compound, symmetry, theory, magnetic moment per formula unit [μB]
SnPb2Rh3, P6/mmm, r2SCAN, 0.00